DFT results

Fr₄Pa₃Si₄O₁₇ in C2/m / DFT-r2SCAN / magnetic moment per formula unit 1.00 μB